Simulation summary

antiperovskite Ni₃ZnC
functional: DFT (r2SCAN)
remark: has imaginary modes
minimum phonon frequency (negative if imaginary): -47 cm-1
largest phonon frequency in the Brillouin zone: 736 cm-1

BiCu2O4 (space group Fddd)
functional: DFT (r2SCAN)
remark: has imaginary modes
minimum phonon frequency (negative if imaginary): -369 cm-1

Rb2 S3 Zr1 (space group Cmcm)
functional: r2SCAN+rVV10
remark: has imaginary modes
minimum phonon frequency (negative if imaginary): -29 cm-1
largest phonon frequency in the Brillouin zone: 443 cm-1
highest LO phonon frequency at Γ: 443 cm-1

F10 Mg3 Sr2 (space group C2/m)
functional: DFT (r2SCAN)
remark: has imaginary modes
minimum phonon frequency (negative if imaginary): -95 cm-1
largest phonon frequency in the Brillouin zone: 608 cm-1
highest LO phonon frequency at Γ: 608 cm-1